DFT results

HSE06 with spin–orbit coupling run on Sr2AuSb (space group Fm-3m), p-type conduction finished: maximum power factor divided by relaxation time at 300 K with a Seebeck coefficient magnitude of at least 100 μV/K = 16 ×10¹⁰ W/(m K² s), maximum power factor divided by relaxation time at 600 K with a Seebeck coefficient magnitude of at least 100 μV/K = 65 ×10¹⁰ W/(m K² s)
HSE06 with spin–orbit coupling run on ferruccite (sodium borofluoride), p-type conduction (remark: The holes are so heavy that they may hop rather than move in bands, which the calculation assumes) finished: maximum power factor per unit relaxation time (PF/τ) at 300 K = 20 ×10¹⁰ W/(m K² s), maximum power factor per unit relaxation time (PF/τ) at 600 K = 25 ×10¹⁰ W/(m K² s), maximum power factor per unit relaxation time (PF/τ) at 900 K = 24 ×10¹⁰ W/(m K² s)
HSE06 with spin–orbit coupling run on norsethite barium magnesium carbonate (space group R-3c), p-type conduction finished: maximum power factor per unit relaxation time (PF/τ) at 300 K = 7.2 ×10¹⁰ W/(m K² s), maximum power factor per unit relaxation time (PF/τ) at 600 K = 18 ×10¹⁰ W/(m K² s), maximum power factor per unit relaxation time (PF/τ) at 900 K = 27 ×10¹⁰ W/(m K² s)
r²SCAN with spin–orbit coupling run on half-Heusler yttrium palladium bismuthide (space group F-43m), p-type conduction (remark: The undoped crystal's own electrons and holes change the coefficient by 10 μV/K or more up to 10¹⁹ per cm³ at 300 K, up to 10²⁰ at 600 K and up to 10²⁰ at 900 K, and the second set's often at heavier doping and lower temperature too. Those values, of which some even have their sign reversed, hang on the gap, and on giving electrons and holes the same relaxation time. HSE06 gives these bands a gap of 0.12 eV) finished: maximum power factor divided by relaxation time at 300 K with a Seebeck coefficient magnitude of at least 100 μV/K = 3.4 ×10¹⁰ W/(m K² s), maximum power factor divided by relaxation time at 600 K with a Seebeck coefficient magnitude of at least 100 μV/K = 7.9 ×10¹⁰ W/(m K² s)
r²SCAN with spin–orbit coupling run on LaGaTeO6 (space group P-31c), conduction electrons finished: maximum power factor per unit relaxation time (PF/τ) at 300 K = 3.0 ×10¹⁰ W/(m K² s), maximum power factor per unit relaxation time (PF/τ) at 600 K = 8.1 ×10¹⁰ W/(m K² s), maximum power factor per unit relaxation time (PF/τ) at 900 K = 13 ×10¹⁰ W/(m K² s)
HSE06 with spin–orbit coupling run on lanthanum silver oxysulfide (space group P4/nmm), conduction electrons finished: maximum power factor per unit relaxation time (PF/τ) at 300 K = 2.4 ×10¹⁰ W/(m K² s), maximum power factor per unit relaxation time (PF/τ) at 600 K = 6.2 ×10¹⁰ W/(m K² s), maximum power factor per unit relaxation time (PF/τ) at 900 K = 10 ×10¹⁰ W/(m K² s)
HSE06 with spin–orbit coupling run on Rb2TeSe4 (space group C2/m), conduction electrons finished: maximum power factor per unit relaxation time (PF/τ) at 300 K = 11 ×10¹⁰ W/(m K² s), maximum power factor per unit relaxation time (PF/τ) at 600 K = 35 ×10¹⁰ W/(m K² s), maximum power factor per unit relaxation time (PF/τ) at 900 K = 57 ×10¹⁰ W/(m K² s)
r²SCAN with spin–orbit coupling run on ErSeI (space group Pmmn), p-type conduction finished: maximum power factor per unit relaxation time (PF/τ) at 300 K = 9.7 ×10¹⁰ W/(m K² s), maximum power factor per unit relaxation time (PF/τ) at 600 K = 23 ×10¹⁰ W/(m K² s), maximum power factor per unit relaxation time (PF/τ) at 900 K = 33 ×10¹⁰ W/(m K² s)
HSE06 with spin–orbit coupling run on BiSF (space group Pnma), electrons finished: maximum power factor per unit relaxation time (PF/τ) at 300 K = 13 ×10¹⁰ W/(m K² s), maximum power factor per unit relaxation time (PF/τ) at 600 K = 25 ×10¹⁰ W/(m K² s), maximum power factor per unit relaxation time (PF/τ) at 900 K = 37 ×10¹⁰ W/(m K² s)
HSE06 with spin–orbit coupling run on Ag2In2TeSe3 (space group C2), holes finished: maximum power factor divided by relaxation time at 300 K with a Seebeck coefficient magnitude of at least 100 μV/K = 5.6 ×10¹⁰ W/(m K² s)
r²SCAN with spin–orbit coupling run on Ba4Bi2O (space group P21/m), p-type conduction (remark: The undoped crystal's own electrons and holes change the coefficient by 10 μV/K or more up to 10¹⁸ per cm³ at 600 K and up to 10¹⁹ at 900 K, and the second set's often at heavier doping and lower temperature too. Those values hang on the gap, and on giving electrons and holes the same relaxation time. r2SCAN usually makes a gap too narrow. HSE06 gives these bands a gap of 0.61 eV) finished: maximum power factor per unit relaxation time (PF/τ) at 300 K = 4.1 ×10¹⁰ W/(m K² s), maximum power factor per unit relaxation time (PF/τ) at 600 K = 9.3 ×10¹⁰ W/(m K² s), maximum power factor per unit relaxation time (PF/τ) at 900 K = 12 ×10¹⁰ W/(m K² s)
r²SCAN with spin–orbit coupling run on ZnSnO3 (space group R-3c), electrons finished: maximum power factor per unit relaxation time (PF/τ) at 300 K = 1.9 ×10¹⁰ W/(m K² s), maximum power factor per unit relaxation time (PF/τ) at 600 K = 5.2 ×10¹⁰ W/(m K² s), maximum power factor per unit relaxation time (PF/τ) at 900 K = 9.4 ×10¹⁰ W/(m K² s)
r²SCAN with spin–orbit coupling run on Ag6GeO4(SO4) (space group I41/amd), conduction electrons (remark: The undoped crystal's own electrons and holes change the coefficient by 10 μV/K or more up to 10¹⁹ per cm³ at 300 K, up to 10²⁰ at 600 K and up to 10²⁰ at 900 K, and the second set's often at heavier doping and lower temperature too. Those values hang on the gap, and on giving electrons and holes the same relaxation time. r2SCAN can close a real gap. HSE06 gives these bands a gap of 0.78 eV) finished: maximum power factor per unit relaxation time (PF/τ) at 300 K = 2.9 ×10¹⁰ W/(m K² s), maximum power factor per unit relaxation time (PF/τ) at 900 K = 15 ×10¹⁰ W/(m K² s)
HSE06 with spin–orbit coupling run on Pt3Sb (space group I4/mmm), conduction electrons finished: maximum power factor per unit relaxation time (PF/τ) at 300 K = 0.22 ×10¹⁰ W/(m K² s), maximum power factor per unit relaxation time (PF/τ) at 600 K = 0.38 ×10¹⁰ W/(m K² s), maximum power factor per unit relaxation time (PF/τ) at 900 K = 0.45 ×10¹⁰ W/(m K² s)
HSE06 with spin–orbit coupling run on silver gallium ditelluride (space group P-4m2), p-type conduction finished: maximum power factor divided by relaxation time at 300 K with a Seebeck coefficient magnitude of at least 100 μV/K = 3.7 ×10¹⁰ W/(m K² s), maximum power factor divided by relaxation time at 600 K with a Seebeck coefficient magnitude of at least 100 μV/K = 18 ×10¹⁰ W/(m K² s)
HSE06 with spin–orbit coupling run on Ba4BiSbO (space group I4mm), conduction electrons finished: maximum power factor per unit relaxation time (PF/τ) at 300 K = 2.3 ×10¹⁰ W/(m K² s)
HSE06 with spin–orbit coupling run on Y3Ag3SnS8 (space group R-3m), conduction electrons finished: maximum power factor per unit relaxation time (PF/τ) at 300 K = 4.8 ×10¹⁰ W/(m K² s), maximum power factor per unit relaxation time (PF/τ) at 600 K = 14 ×10¹⁰ W/(m K² s), maximum power factor per unit relaxation time (PF/τ) at 900 K = 23 ×10¹⁰ W/(m K² s)
r²SCAN with spin–orbit coupling run on CdGaPS (space group R3m), p-type conduction finished: maximum power factor per unit relaxation time (PF/τ) at 300 K = 9.6 ×10¹⁰ W/(m K² s), maximum power factor per unit relaxation time (PF/τ) at 600 K = 27 ×10¹⁰ W/(m K² s), maximum power factor per unit relaxation time (PF/τ) at 900 K = 55 ×10¹⁰ W/(m K² s)
HSE06 with spin–orbit coupling run on HgGa4P4Se (space group R3m), p-type conduction finished: maximum power factor per unit relaxation time (PF/τ) at 300 K = 2.8 ×10¹⁰ W/(m K² s), maximum power factor per unit relaxation time (PF/τ) at 600 K = 8.7 ×10¹⁰ W/(m K² s), maximum power factor per unit relaxation time (PF/τ) at 900 K = 16 ×10¹⁰ W/(m K² s)
r²SCAN with spin–orbit coupling run on stannite Ag2CdGeSe4 (space group I-42m), p-type conduction (remark: The undoped crystal's own electrons and holes change the coefficient by 10 μV/K or more up to 10¹⁹ per cm³ at 600 K and up to 10²⁰ at 900 K, and the second set's often at heavier doping and lower temperature too. Those values, of which some even have their sign reversed, hang on the gap, and on giving electrons and holes the same relaxation time. r2SCAN usually makes a gap too narrow. HSE06 gives these bands a gap of 0.81 eV) finished: maximum power factor divided by relaxation time at 300 K with a Seebeck coefficient magnitude of at least 100 μV/K = 13 ×10¹⁰ W/(m K² s)
HSE06 with spin–orbit coupling run on potassium hexafluoroaurate(V) (space group R-3m), conduction electrons finished: maximum power factor per unit relaxation time (PF/τ) at 300 K = 33 ×10¹⁰ W/(m K² s), maximum power factor per unit relaxation time (PF/τ) at 600 K = 42 ×10¹⁰ W/(m K² s), maximum power factor per unit relaxation time (PF/τ) at 900 K = 40 ×10¹⁰ W/(m K² s)
r²SCAN with spin–orbit coupling run on Na2PtH4 (space group I4/mmm), p-type conduction finished: maximum power factor per unit relaxation time (PF/τ) at 300 K = 13 ×10¹⁰ W/(m K² s), maximum power factor per unit relaxation time (PF/τ) at 600 K = 16 ×10¹⁰ W/(m K² s), maximum power factor per unit relaxation time (PF/τ) at 900 K = 15 ×10¹⁰ W/(m K² s)
HSE06 with spin–orbit coupling run on Ag2InF5 (space group Cmcm), p-type conduction finished: maximum power factor per unit relaxation time (PF/τ) at 300 K = 12 ×10¹⁰ W/(m K² s), maximum power factor per unit relaxation time (PF/τ) at 600 K = 13 ×10¹⁰ W/(m K² s), maximum power factor per unit relaxation time (PF/τ) at 900 K = 13 ×10¹⁰ W/(m K² s)
HSE06 with spin–orbit coupling run on SrGa2P2 (space group R-3m), p-type conduction finished: maximum power factor per unit relaxation time (PF/τ) at 300 K = 2.3 ×10¹⁰ W/(m K² s), maximum power factor per unit relaxation time (PF/τ) at 600 K = 6.3 ×10¹⁰ W/(m K² s), maximum power factor per unit relaxation time (PF/τ) at 900 K = 11 ×10¹⁰ W/(m K² s)